{"formula": "rhombohedral Y3Mg2Sb3O14", "sg": "R-3m", "case": "holes", "xc": "r2SCAN + spin-orbit coupling", "absolute Seebeck coefficient S(T = 900 K) at doping level N = 1e+18 cm⁻³ [uV/K]": 827, "absolute Seebeck coefficient S(T = 900 K) at doping level N = 1e+19 cm⁻³ [uV/K]": 629, "absolute Seebeck coefficient S(T = 900 K) at doping level N = 1e+20 cm⁻³ [uV/K]": 430, "absolute Seebeck coefficient S(T = 900 K) at doping level N = 1e+21 cm⁻³ [uV/K]": 231}
{"formula": "Nd2O2Te", "sg": "I4/mmm", "case": "electrons", "xc": "r2SCAN + spin-orbit coupling", "absolute Seebeck coefficient S(T = 900 K) at doping level N = 1e+18 cm⁻³ [uV/K]": -790, "absolute Seebeck coefficient S(T = 900 K) at doping level N = 1e+19 cm⁻³ [uV/K]": -591, "absolute Seebeck coefficient S(T = 900 K) at doping level N = 1e+20 cm⁻³ [uV/K]": -392, "absolute Seebeck coefficient S(T = 900 K) at doping level N = 1e+21 cm⁻³ [uV/K]": -187}
{"formula": "triclinic C9H7NaO7", "sg": "P-1", "case": "n-type conduction", "xc": "r2SCAN + spin-orbit coupling", "remark": "The electrons are so heavy that they may hop rather than move in bands, which the calculation assumes", "absolute Seebeck coefficient S(T = 900 K) at doping level N = 1e+18 cm⁻³ [uV/K]": -768, "absolute Seebeck coefficient S(T = 900 K) at doping level N = 1e+19 cm⁻³ [uV/K]": -570, "absolute Seebeck coefficient S(T = 900 K) at doping level N = 1e+20 cm⁻³ [uV/K]": -371, "absolute Seebeck coefficient S(T = 900 K) at doping level N = 1e+21 cm⁻³ [uV/K]": -166}
{"formula": "monoclinic HfTiS6", "sg": "Pm", "case": "holes", "xc": "HSE06 + spin-orbit coupling", "absolute Seebeck coefficient S(T = 900 K) at doping level N = 1e+18 cm⁻³ [uV/K]": 708, "absolute Seebeck coefficient S(T = 900 K) at doping level N = 1e+19 cm⁻³ [uV/K]": 511, "absolute Seebeck coefficient S(T = 900 K) at doping level N = 1e+20 cm⁻³ [uV/K]": 316, "absolute Seebeck coefficient S(T = 900 K) at doping level N = 1e+21 cm⁻³ [uV/K]": 144}
{"formula": "Ge2Sb2Se5", "sg": "P-3m1", "case": "holes", "xc": "r2SCAN + spin-orbit coupling", "remark": "The undoped crystal's own electrons and holes change the coefficient by 10 μV/K or more up to 10¹⁸ per cm³ at 600 K and up to 10¹⁹ at 900 K, and the second set's often at heavier doping and lower temperature too. Those values hang on the gap, and on giving electrons and holes the same relaxation time. r2SCAN usually makes a gap too narrow. HSE06 gives these bands a gap of 0.38 eV", "absolute Seebeck coefficient S(T = 900 K) at doping level N = 1e+18 cm⁻³ [uV/K]": 78, "absolute Seebeck coefficient S(T = 900 K) at doping level N = 1e+19 cm⁻³ [uV/K]": 242, "absolute Seebeck coefficient S(T = 900 K) at doping level N = 1e+20 cm⁻³ [uV/K]": 259, "absolute Seebeck coefficient S(T = 900 K) at doping level N = 1e+21 cm⁻³ [uV/K]": 110}
{"formula": "cubic PtAsP", "sg": "P2_13", "case": "n-type conduction", "xc": "r2SCAN + spin-orbit coupling", "remark": "The undoped crystal's own electrons and holes change the coefficient by 10 μV/K or more up to 10¹⁹ per cm³ at 900 K, and the second set's often at heavier doping and lower temperature too. Those values hang on the gap, and on giving electrons and holes the same relaxation time. r2SCAN usually makes a gap too narrow. HSE06 gives these bands a gap of 1.10 eV", "absolute Seebeck coefficient S(T = 900 K) at doping level N = 1e+18 cm⁻³ [uV/K]": -188, "absolute Seebeck coefficient S(T = 900 K) at doping level N = 1e+19 cm⁻³ [uV/K]": -435, "absolute Seebeck coefficient S(T = 900 K) at doping level N = 1e+20 cm⁻³ [uV/K]": -270, "absolute Seebeck coefficient S(T = 900 K) at doping level N = 1e+21 cm⁻³ [uV/K]": -154}
{"formula": "MgCuP", "sg": "Pnma", "case": "electrons", "xc": "r2SCAN + spin-orbit coupling", "remark": "The undoped crystal's own electrons and holes change the coefficient by 10 μV/K or more up to 10¹⁸ per cm³ at 300 K, up to 10¹⁹ at 600 K and up to 10²⁰ at 900 K, and the second set's often at heavier doping and lower temperature too. Those values hang on the gap, and on giving electrons and holes the same relaxation time. r2SCAN usually makes a gap too narrow. HSE06 gives these bands a gap of 0.50 eV", "absolute Seebeck coefficient S(T = 900 K) at doping level N = 1e+18 cm⁻³ [uV/K]": -16, "absolute Seebeck coefficient S(T = 900 K) at doping level N = 1e+19 cm⁻³ [uV/K]": -66, "absolute Seebeck coefficient S(T = 900 K) at doping level N = 1e+20 cm⁻³ [uV/K]": -163}
{"formula": "orthorhombic Sr3Ga2N4", "sg": "Pnna", "case": "n-type conduction", "xc": "r2SCAN + spin-orbit coupling", "absolute Seebeck coefficient S(T = 900 K) at doping level N = 1e+18 cm⁻³ [uV/K]": -476, "absolute Seebeck coefficient S(T = 900 K) at doping level N = 1e+19 cm⁻³ [uV/K]": -281, "absolute Seebeck coefficient S(T = 900 K) at doping level N = 1e+20 cm⁻³ [uV/K]": -114}
{"formula": "double perovskite Ca2MgTeO6", "case": "holes", "xc": "HSE06 + spin-orbit coupling", "absolute Seebeck coefficient S(T = 900 K) at doping level N = 1e+18 cm⁻³ [uV/K]": 880, "absolute Seebeck coefficient S(T = 900 K) at doping level N = 1e+19 cm⁻³ [uV/K]": 682, "absolute Seebeck coefficient S(T = 900 K) at doping level N = 1e+20 cm⁻³ [uV/K]": 483, "absolute Seebeck coefficient S(T = 900 K) at doping level N = 1e+21 cm⁻³ [uV/K]": 287}
{"formula": "cubic thorium pyrophosphate", "sg": "Pa-3", "case": "n-type conduction", "xc": "HSE06 + spin-orbit coupling", "absolute Seebeck coefficient S(T = 900 K) at doping level N = 1e+18 cm⁻³ [uV/K]": -551, "absolute Seebeck coefficient S(T = 900 K) at doping level N = 1e+19 cm⁻³ [uV/K]": -354, "absolute Seebeck coefficient S(T = 900 K) at doping level N = 1e+20 cm⁻³ [uV/K]": -168, "absolute Seebeck coefficient S(T = 900 K) at doping level N = 1e+21 cm⁻³ [uV/K]": -31}
{"formula": "Lu2Ta2O7", "sg": "Fd-3m", "case": "electrons", "xc": "HSE06 + spin-orbit coupling", "absolute Seebeck coefficient S(T = 900 K) at doping level N = 1e+18 cm⁻³ [uV/K]": 36, "absolute Seebeck coefficient S(T = 900 K) at doping level N = 1e+19 cm⁻³ [uV/K]": 34, "absolute Seebeck coefficient S(T = 900 K) at doping level N = 1e+20 cm⁻³ [uV/K]": 16, "absolute Seebeck coefficient S(T = 900 K) at doping level N = 1e+21 cm⁻³ [uV/K]": -92}
{"formula": "monoclinic Ge2AsS2", "sg": "C2/m", "case": "holes", "xc": "HSE06 + spin-orbit coupling", "absolute Seebeck coefficient S(T = 900 K) at doping level N = 1e+18 cm⁻³ [uV/K]": 14, "absolute Seebeck coefficient S(T = 900 K) at doping level N = 1e+19 cm⁻³ [uV/K]": 14, "absolute Seebeck coefficient S(T = 900 K) at doping level N = 1e+20 cm⁻³ [uV/K]": 13, "absolute Seebeck coefficient S(T = 900 K) at doping level N = 1e+21 cm⁻³ [uV/K]": 5}
{"formula": "rhombohedral CaHgO2", "sg": "R-3m", "case": "holes", "xc": "HSE06 + spin-orbit coupling", "absolute Seebeck coefficient S(T = 900 K) at doping level N = 1e+18 cm⁻³ [uV/K]": 764, "absolute Seebeck coefficient S(T = 900 K) at doping level N = 1e+19 cm⁻³ [uV/K]": 566, "absolute Seebeck coefficient S(T = 900 K) at doping level N = 1e+20 cm⁻³ [uV/K]": 371, "absolute Seebeck coefficient S(T = 900 K) at doping level N = 1e+21 cm⁻³ [uV/K]": 192}
{"formula": "tetragonal Ag6SiO4(SO4)", "sg": "I4_1/amd", "case": "holes", "xc": "HSE06 + spin-orbit coupling", "absolute Seebeck coefficient S(T = 900 K) at doping level N = 1e+18 cm⁻³ [uV/K]": 332, "absolute Seebeck coefficient S(T = 900 K) at doping level N = 1e+19 cm⁻³ [uV/K]": 451, "absolute Seebeck coefficient S(T = 900 K) at doping level N = 1e+20 cm⁻³ [uV/K]": 261, "absolute Seebeck coefficient S(T = 900 K) at doping level N = 1e+21 cm⁻³ [uV/K]": 82}
{"formula": "trigonal AlGeO3", "sg": "P-31m", "case": "n-type conduction", "xc": "HSE06 + spin-orbit coupling", "absolute Seebeck coefficient S(T = 900 K) at doping level N = 1e+18 cm⁻³ [uV/K]": -530, "absolute Seebeck coefficient S(T = 900 K) at doping level N = 1e+19 cm⁻³ [uV/K]": -334, "absolute Seebeck coefficient S(T = 900 K) at doping level N = 1e+20 cm⁻³ [uV/K]": -154}
{"formula": "monoclinic PdSnSe4", "sg": "C2/m", "case": "n-type conduction", "xc": "r2SCAN + spin-orbit coupling", "remark": "The undoped crystal's own electrons and holes change the coefficient by 10 μV/K or more up to 10¹⁹ per cm³ at 300 K, up to 10²⁰ at 600 K and up to 10²⁰ at 900 K, and the second set's often at heavier doping and lower temperature too. Those values hang on the gap, and on giving electrons and holes the same relaxation time. r2SCAN usually makes a gap too narrow. HSE06 gives these bands a gap of 0.32 eV", "absolute Seebeck coefficient S(T = 900 K) at doping level N = 1e+18 cm⁻³ [uV/K]": -16, "absolute Seebeck coefficient S(T = 900 K) at doping level N = 1e+19 cm⁻³ [uV/K]": -31, "absolute Seebeck coefficient S(T = 900 K) at doping level N = 1e+20 cm⁻³ [uV/K]": -155, "absolute Seebeck coefficient S(T = 900 K) at doping level N = 1e+21 cm⁻³ [uV/K]": -166}
{"formula": "antiperovskite Ca3SnO", "sg": "Pm-3m", "case": "holes", "xc": "HSE06 + spin-orbit coupling", "absolute Seebeck coefficient S(T = 900 K) at doping level N = 1e+18 cm⁻³ [uV/K]": 36, "absolute Seebeck coefficient S(T = 900 K) at doping level N = 1e+19 cm⁻³ [uV/K]": 184, "absolute Seebeck coefficient S(T = 900 K) at doping level N = 1e+20 cm⁻³ [uV/K]": 130}
{"formula": "rhombohedral Sr4PdO6", "sg": "R-3c", "case": "n-type conduction", "xc": "HSE06 + spin-orbit coupling", "absolute Seebeck coefficient S(T = 900 K) at doping level N = 1e+18 cm⁻³ [uV/K]": -827, "absolute Seebeck coefficient S(T = 900 K) at doping level N = 1e+19 cm⁻³ [uV/K]": -628, "absolute Seebeck coefficient S(T = 900 K) at doping level N = 1e+20 cm⁻³ [uV/K]": -430, "absolute Seebeck coefficient S(T = 900 K) at doping level N = 1e+21 cm⁻³ [uV/K]": -230}
{"formula": "tetragonal La2ReO5", "sg": "I4/m", "case": "n-type conduction", "xc": "r2SCAN + spin-orbit coupling", "remark": "The undoped crystal's own electrons and holes change the coefficient by 10 μV/K or more up to 10¹⁹ per cm³ at 900 K, and the second set's often at heavier doping and lower temperature too. Those values, of which some even have their sign reversed, hang on the gap, and on giving electrons and holes the same relaxation time. r2SCAN usually makes a gap too narrow. HSE06 gives these bands a gap of 1.98 eV", "absolute Seebeck coefficient S(T = 900 K) at doping level N = 1e+18 cm⁻³ [uV/K]": 41, "absolute Seebeck coefficient S(T = 900 K) at doping level N = 1e+19 cm⁻³ [uV/K]": -536, "absolute Seebeck coefficient S(T = 900 K) at doping level N = 1e+20 cm⁻³ [uV/K]": -392, "absolute Seebeck coefficient S(T = 900 K) at doping level N = 1e+21 cm⁻³ [uV/K]": -193}
{"formula": "wurtz-stannite AgCd2GaSe4", "sg": "Pmn21", "case": "holes", "xc": "HSE06 + spin-orbit coupling", "absolute Seebeck coefficient S(T = 900 K) at doping level N = 1e+18 cm⁻³ [uV/K]": 658, "absolute Seebeck coefficient S(T = 900 K) at doping level N = 1e+19 cm⁻³ [uV/K]": 460, "absolute Seebeck coefficient S(T = 900 K) at doping level N = 1e+20 cm⁻³ [uV/K]": 269, "absolute Seebeck coefficient S(T = 900 K) at doping level N = 1e+21 cm⁻³ [uV/K]": 111}
{"formula": "paraelectric hexagonal YGaO3", "case": "holes", "xc": "HSE06 + spin-orbit coupling", "absolute Seebeck coefficient S(T = 900 K) at doping level N = 1e+18 cm⁻³ [uV/K]": 819, "absolute Seebeck coefficient S(T = 900 K) at doping level N = 1e+19 cm⁻³ [uV/K]": 621, "absolute Seebeck coefficient S(T = 900 K) at doping level N = 1e+20 cm⁻³ [uV/K]": 425, "absolute Seebeck coefficient S(T = 900 K) at doping level N = 1e+21 cm⁻³ [uV/K]": 245}
{"formula": "monoclinic Ca2Zn2P3", "sg": "C2/m", "case": "holes", "xc": "r2SCAN + spin-orbit coupling", "remark": "The undoped crystal's own electrons and holes change the coefficient by 10 μV/K or more up to 10¹⁸ per cm³ at 600 K and up to 10¹⁹ at 900 K, and the second set's often at heavier doping and lower temperature too. Those values hang on the gap, and on giving electrons and holes the same relaxation time. r2SCAN usually makes a gap too narrow. HSE06 gives these bands a gap of 0.98 eV", "absolute Seebeck coefficient S(T = 900 K) at doping level N = 1e+18 cm⁻³ [uV/K]": 84, "absolute Seebeck coefficient S(T = 900 K) at doping level N = 1e+19 cm⁻³ [uV/K]": 322, "absolute Seebeck coefficient S(T = 900 K) at doping level N = 1e+20 cm⁻³ [uV/K]": 205, "absolute Seebeck coefficient S(T = 900 K) at doping level N = 1e+21 cm⁻³ [uV/K]": 41}
{"formula": "orthorhombic Y2TeO6", "sg": "P2_12_12_1", "case": "n-type conduction", "xc": "HSE06 + spin-orbit coupling", "absolute Seebeck coefficient S(T = 900 K) at doping level N = 1e+18 cm⁻³ [uV/K]": -568, "absolute Seebeck coefficient S(T = 900 K) at doping level N = 1e+19 cm⁻³ [uV/K]": -370, "absolute Seebeck coefficient S(T = 900 K) at doping level N = 1e+20 cm⁻³ [uV/K]": -184, "absolute Seebeck coefficient S(T = 900 K) at doping level N = 1e+21 cm⁻³ [uV/K]": -37}
{"formula": "tetragonal Sr2GaSbO6", "sg": "I4/m", "case": "n-type conduction", "xc": "r2SCAN + spin-orbit coupling", "absolute Seebeck coefficient S(T = 900 K) at doping level N = 1e+18 cm⁻³ [uV/K]": -482, "absolute Seebeck coefficient S(T = 900 K) at doping level N = 1e+19 cm⁻³ [uV/K]": -287, "absolute Seebeck coefficient S(T = 900 K) at doping level N = 1e+20 cm⁻³ [uV/K]": -117}